Calculated properties

Q: What does r2SCAN+rVV10 give for orthorhombic perovskite CoNaF₃?
A: The density is 4.04 g/cm3, the decomposition energy ΔE_d (compound minus competing phases) is -12 meV per atom and the atomization energy per atom is 4.33 eV/atom.

Task: estimate the DFT-PBE result for Pb₆SeTe₅ in #12 ((100) biaxial strain, ε = +1.2%) (remark: doubtful).
Answer: hole effective mass (harmonic mean over directions) 0.133 m₀

Task: estimate the DFT-r2SCAN result for ZrSnF6 in Fm-3m.
Answer: total magnetic moment per atom 0.00 μB per atom

Q: What does DFT-r2SCAN give for NiScH₄ in #123?
A: The density is 4.15 g/cm3, the atomization energy per atom is 3.24 eV/atom and the electronic density of states at the Fermi level N(E_F) is 0.32 per eV per atom.

Task: estimate the DFT-r2SCAN result for a (101̄1)-oriented Pd₃Rb₂Sb surface in #166 (another termination).
Answer: surface energy σ 0.40 J/m^2

Task: estimate the DFT-r2SCAN result for UCuRbS₃ in #63.
Answer: density 5.29 g/cm3 and atomization energy per atom 4.67 eV/atom

Task: estimate the DFT-PBEsol result for Fe₆Li₅P₆ in #35.
Answer: density 3.99 g/cm3 and electronic density of states at the Fermi level N(E_F) 0.57 per eV per atom

Q: What does revPBE give for Au₂NaKRb₄O₂ in #123 (periodic 1/1 multilayer) (remark: doubtful)?
A: The hole effective mass (harmonic mean over directions) is 1.523 m₀.

Q: What does DFT-PBEsol give for antifluorite K₂Te ((001) biaxial strain, ε = -1%)?
A: The longitudinal wave speed c_L in a polycrystal is 3.085 km/s, the isotropic aggregate V_S is 1.630 km/s and the elastic Debye temperature θ_D is 154.3 K.

Q: What does DFT-r2SCAN give for In₄Sr in #14?
A: The density is 6.16 g/cm3, the decomposition energy ΔE_d (compound minus competing phases) is 59 meV per atom, the atomization energy per atom is 2.63 eV/atom and the electronic density of states at the Fermi level N(E_F) is 0.39 per eV per atom.

Task: estimate the r2SCAN+D4 result for SiClF₃ in #36.
Answer: E_f -2.90 eV/atom

Q: What does DFT-HSE06 give for Ag2FeSnS4 in I-42m?
A: The theoretical band-gap energy is 1.82 eV.

Task: estimate the DFT-r2SCAN result for RuAsTe in #14.
Answer: density 8.44 g/cm3, decomposition energy ΔE_d (compound minus competing phases) 136 meV per atom and atomization energy per atom 4.15 eV/atom
In experiments on it, the density is 8.58 g/cm³ (arsenopyrite type, 298 K, X-ray density).

Q: What does PBE+U give for NbFeCa₂O₆ in #146?
A: The density is 4.17 g/cm3.

Q: What does r2SCAN+rVV10 give for S₃Cl₂ in #15?
A: The theoretical smallest direct gap is 1.96 eV.

Q: What does r2SCAN+rVV10 give for Ba3SbF4 in P4/mmm?
A: The minimum plasma energy over polarizations is 0.03 eV, the flat-surface absorptance averaged over the solar spectrum is 61 %, the localised surface plasmon Q factor (−ε_1/ε_2) for 1550 nm light is 5.81, the reflectance R at λ = 1550 nm is 66 %, the daylight transmittance at a film thickness of 10 nm is 98 % and the reflectance contrast between polarisations at 1550 nm is 81 points.

Task: estimate the PET-OMat-S (machine-learned potential) result for rock-salt SrSe in #225 ((001) biaxial strain, ε = -3%).
Answer: κ_l,avg (300 K) 15.97 W/mK, basal-plane (⊥ c) lattice thermal conductivity at T = 300 K 18.67 W/mK, lattice thermal conductivity κ_L along c at 300 K 10.57 W/mK and mean phonon thermal conductivity κ_ph at 300 K, excluding phonon-isotope scattering 16.93 W/mK

Task: estimate the DFT-HSE06 result for soda niter (NaNO₃).
Answer: theoretical smallest direct gap 5.45 eV

Task: estimate the r2SCAN+rVV10 result for PdLi₆K₂ in #166.
Answer: monolayer ionization potential 2.46 eV, vacuum level difference across the freestanding monolayer 0.00 eV, theoretical E_g(monolayer) − E_g(bulk) 0.00 eV and total magnetic moment per area of an isolated single layer 0 μB per nm²

Q: What does PBEsol+DMFT at 600 K with a fixed double counting, paramagnetic give for CuNi₅P in #123 (double counting: fixed, kelvin: 600)?
A: The DMFT gap in the paramagnetic phase is 0.0 eV, the m*/m_DFT from DMFT is 1.5, the γ per formula unit (DMFT) is 16.3 mJ/(mol K²), the DMFT long-time local moment along one axis in the paramagnetic state, maximum over sites is 0.2 μ_B and the largest equal-time local moment along one axis in DMFT is 1.01 μ_B.

Q: What does DFT-r2SCAN give for Li₂SiS₃ in #36?
A: The ε_inf is 4.06, the lowest zone-center optical phonon frequency is 94 cm^-1, the highest Γ-point phonon frequency including LO–TO splitting is 637 cm^-1 and the mean polar phonon frequency is 365 cm^-1.

Q: What does PET-OMAD-S (machine-learned potential) give for wurtzite GaN in P63mc?
A: The incompressibility is 182 GPa.
When it is measured, the bulk modulus is 200 GPa.

Q: What does r2SCAN+rVV10 give for LiH₆AsO₆ in #159?
A: The theoretical smallest direct gap is 4.90 eV.

Task: estimate the DFT-PBE result for half-Heusler NiHfSi ((001) biaxial strain, ε = -3%).
Answer: hole effective mass (harmonic mean over directions) 0.590 m₀, E(ε) − E(0) 29.52 meV per atom and average in-plane stress (tensile positive) -9.820 GPa